Fe1 Mg4 Mn2 Ni1 O8 in I4/mmm, no. 139 by r2SCAN+U → total magnetic moment 2.00 μB/formula unit